{"formula": "MgZnO2", "sg": "P3m1", "case": "n-type carriers", "xc": "r²SCAN+SOC", "Seebeck coefficient S at T = 600 K and doping concentration 1e+18 cm⁻³ [uV/K]": -424, "Seebeck coefficient S at T = 600 K and doping concentration 1e+19 cm⁻³ [uV/K]": -232, "Seebeck coefficient S at T = 600 K and doping concentration 1e+20 cm⁻³ [uV/K]": -81}